When TcO(SeO4)·H2O (space group C2) is calculated with r2SCAN, the unit cell volume (Z = 4) is 491.6 Å³.

We ran HSE12s on LaNiGe (space group I41md) and found that its unit cell volume (12 atoms) is 253.2 Å³ and its volume per atom is 21.10 Å³.

We ran PBE on In3Ga3Al2Sb8 (space group P3m1) and found that its conventional cell volume is 519.5 Å³, its number of formula units Z is 1 and its volume per atom is 32.47 Å³.

When BaPdAu2In4 (space group R-3m) is calculated with r2SCAN, the conventional cell volume (hexagonal axes, Z = 3) is 609.6 Å³.

We ran r2SCAN+U on UTa2O7 (space group Imma) and found that its cell volume V (Z = 4) is 571.2 Å³.

When Zn2HfTiO6 (space group R3) is calculated with r2SCAN+rVV10, the conventional cell volume (hexagonal axes) is 323.0 Å³ and the number of formula units Z is 3.

We ran r2SCAN on ZrTaW (space group Imma) and found that its unit cell volume (Z = 4) is 231.6 Å³.

When PdAgO2 (space group Pmna) is calculated with SCAN+rVV10, the unit cell volume (8 atoms) is 106.0 Å³.